DFT results

[r²SCAN] ScZrV2Sb2 in I4mm, no. 107: magnetization M = 0.00 μB per atom
[r²SCAN] SiN2 in I-4m2, no. 119: magnetization M = 0.00 μB per atom
[r²SCAN] ZrMn6Ge6 in P6/mmm, no. 191: magnetization M = 0.00 μB per atom
[r²SCAN] Ga2Ge2AsTe in P-3m1, no. 164: magnetization M = 0.00 μB per atom
[r²SCAN] Fe6In2Sn3Pb in Imm2, no. 44 (remark: not the ground state): magnetization M = 1.15 μB per atom
[r2SCAN+rVV10] Y6RhAs2 in P-62m, no. 189: magnetization M = 0.41 μB per atom
[r²SCAN] KLiPu2O4 in Cmcm: magnetization M = 0.00 μB per atom
[PBEsol] NbCo2 in P63/mmc, -1.5% uniaxial strain along [0001], other dimensions held: magnetization M = 0.25 μB per atom
[r²SCAN] V2Pd2GeSi in Pmc21, no. 26, on the lattice of Ta2Pd2GeSi: magnetization M = 0.58 μB per atom
[r2SCAN+rVV10] Y3ZnTe in C2/m, no. 12: magnetization M = 0.00 μB per atom
[r2SCAN+rVV10] Rb3PaPu3S8 in R-3m: magnetization M = 1.07 μB per atom
[r²SCAN] Mn4FeC2 in C2: magnetization M = 0.50 μB per atom
[r2SCAN+rVV10] NbW2Se2S4 in R3m: magnetization M = 0.00 μB per atom
[r²SCAN] CoRh3 in Pm-3m, no. 221: magnetization M = 0.94 μB per atom
[r2SCAN+rVV10] In5As3Se3 in Cm, no. 8: magnetization M = 0.00 μB per atom
[SOGGA] (100)-oriented MnFe2Ni3 surface in C2/m, no. 12, 3.7 Å film: magnetization M = 1.95 μB per atom